With r²SCAN, we obtain for GaZn6Ca2 in P-3m1 (remark: elastically unstable) a density of 5.47 g/cc.
With Eliashberg theory (on r2SCAN's linear response, with PBEsol's spin-orbit correction), we obtain for InTa4C2 in Cmcm a coherence length ξ of the defect-free superconductor from r2SCAN, with any correction for spin-orbit interaction of 187 nm, a λ × mean-squared phonon energy from r2SCAN (SOC correction included, if any) of 444 meV² and a logarithmic average phonon frequency ω_log in r2SCAN, including any spin-orbit correction of 15.6 meV.
Calculations on MgGa6Al2 in C2/c with r²SCAN yield an EFG tensor eigenvalue Vzz for Mg of -0.50 ×10²¹ V/m², a Mg-site field-gradient asymmetry parameter of 0.74, a Mg quadrupolar coupling constant CQ (absolute value) of 2.42 MHz, a Mg NQR frequency ν_NQR (highest line) of 0.667 MHz, an EFG tensor eigenvalue Vzz for Al of -2.21 ×10²¹ V/m² and an Al-site field-gradient asymmetry parameter of 0.43.
Calculations on PuCu2Br6 in P21/c with r2SCAN+U+rVV10 yield an abs(m_spin) on Pu (SOC) of 3.91 Bohr magnetons and a total spin magnetic moment with spin-orbit coupling of 3.87 μB per formula unit.
With HSE06, we obtain for NaSrSb in P63/mmc (+0.5% uniaxial strain along [1-100]) a mean transverse strain ε_trans of -0.216 %.
With r²SCAN, we obtain for GaIn4AsSb4 in R3m an electronic DOS in a window of about ±0.2 eV centered on the Fermi energy of 0.030 states/eV per atom.
Calculations on O vacancy in Tm6UO12 in R-3 (site 18f at 0.03 0.22 0.4, in the growth that favours it most) with r2SCAN with HSE06 band edges (remark: further charges may be stable) yield a formation energy E_f of the defect with charge +2 for a Fermi level at the top of the valence band of -3.94 eV and a formation energy E_f of the defect with charge +1 for a Fermi level at the top of the valence band of -1.69 eV.
Calculations on Cu3Au-type Ir3Ti(100) surface (outermost layer TiIr, subsurface 2 Ir and, on the other side, outermost layer 2 Ir, subsurface TiIr) with r²SCAN yield an average surface energy of the two slab faces of 3.28 J/m^2 and a mean direction-averaged surface stress (tensile positive) of 2.8 N/m.
Calculations on Co3Ti2Zr3 in Cmcm with r²SCAN yield a largest local spin moment inside an integration sphere of 1.02 Bohr magnetons.
Calculations on SnSrGeO5(110) surface in P-1 with r2SCAN+rVV10 yield a surface ionization potential (IP) of 6.58 eV.
With LDA, we obtain for InAlS2Se in Cmc21 (-1.5% biaxial strain in the (010) plane) a theoretical bandgap of 1.73 eV.
Calculations on Ir3V(0001) surface in P63/mmc (8.6 Å thick layer) with HSE06 (remark: doubtful: it includes the strain energy of another functional's geometry) yield an E_surf of 2.98 J/m^2.
With r²SCAN, we obtain for Au2AgMg in Pmmn an ε2^inter(0.5 eV) of 54, an ε2^inter(0.75 eV) of 61, an ε2^inter(1 eV) of 35, an ε2^inter(1.25 eV) of 30, an ε2^inter(1.5 eV) of 16 and an ε2^inter(2 eV) of 6.7.
With r2SCAN, without spin-orbit coupling, over all directions, we obtain for Li2Na3SbO5 in C2/m an average electron effective mass of 0.44 m_0.
With AMSET without the carriers' screening of phonons (r2SCAN's bands fitted to HSE06's, with spin-orbit coupling), we obtain for Sn2GeTe3 in P31 an electron drift mobility μ computed using AMSET at a carrier density of 10¹⁹ cm⁻³ and 600 K of 175 cm²/Vs.
Calculations on interstitial Li in wurtzite-derived Mg2PN3 (defect formation energy minimized over growth conditions) with r2SCAN with HSE06 band edges (remark: further charges may be stable) yield a formation energy E_f of the defect with charge +1 for a Fermi level at the top of the valence band of -0.54 eV and a formation energy E_f of the defect with charge -1 for a Fermi level at the top of the valence band of 8.82 eV.